Task: estimate the r2SCAN result for Sn₂CdBeAs₄ in I4̄2m.
Answer: cell length a 5.901 Å, c-axis lattice parameter 11.49 Å, crystallographic density D_x 5.464 g/cc, mean nearest-neighbour distance 2.406 Å and average As nearest-neighbor distance 2.269 Å

Task: estimate the r2SCAN result for ZnPt₃Sr₂ in R3̄m.
Answer: atomic volume 19.8 Å^3/atom

Q: What does r2SCAN give for AlPSeS3 in P1?
A: The average frequency weighted by the Al partial VDOS is 317 cm^-1, the average frequency weighted by the P partial VDOS is 397 cm^-1, the average frequency weighted by the Se partial VDOS is 143 cm^-1 and the average frequency weighted by the S partial VDOS is 251 cm^-1.

Task: estimate the r2SCAN+rVV10 with HSE06 band edges result for Mg_Sn in alpha-SnSe (in the growth that favours it most).
Answer: formation energy (E_F = E_g/2) 0.92 eV

Q: What does r2SCAN+rVV10 give for MgGa2Te4 in P-42m?
A: The hole effective mass m_h* in the (001) plane is 0.62 m0 and the effective hole mass along the crystallographic c axis is 1.1 m0.

Task: estimate the r2SCAN+U result for VMgY₂O₆ in C2/m.
Answer: magnetic moment 0.00 μB per atom

Q: What does r2SCAN give for CoO₂ in I4/m?
A: The shear modulus is 53 GPa and the modulus of elasticity in tension is 144 GPa.

Task: estimate the r2SCAN result for AuV₂Ta₂C₃ in P6₃/mmc.
Answer: 5d-projected local density of states at the Fermi level per eV per tantalum atom 0.33, 3d-projected local density of states at the Fermi level per eV per vanadium atom 1.71, 5d-projected local density of states at the Fermi level per eV per gold atom 0.31 and 2p-projected local density of states at the Fermi level per eV per carbon atom 0.090

Task: estimate the LAK result for AgHf₃ in P4/mmm.
Answer: atomic volume 22.0 Å^3/atom

Q: What does r2SCAN+SOC give for KRb₂CsBr₄ in P2/m?
A: The r²SCAN energy gap with spin-orbit interaction is 4.76 eV.

Q: What does r2SCAN give for GaMn₂VO₆ in R3?
A: The magnetic moment is 1.00 μB per atom.

Q: What does r2SCAN+rVV10 give for C16H15N3OS in P-1?
A: The avg. Bader vol. (C) is 10.1 Å^3, the avg. Bader vol. (H) is 6.4 Å^3, the avg. Bader vol. (O) is 13.3 Å^3, the avg. Bader vol. (N) is 12.8 Å^3 and the avg. Bader vol. (S) is 31.4 Å^3.